DFT results

r²SCAN gives Sc2CoZn [P4/mmm] a FM stabilisation energy with both spin configurations on a common structure of -18.6 meV per magnetic atom, a change in E_AFM − EFM per 1% volume expansion of 0.56 meV per magnetic atom, a ferromagnetic moment size normalised to that in the antiparallel configuration of 1.05 and a (V_↑↑ − V_↑↓)/V_↑↓ of 0.15 %.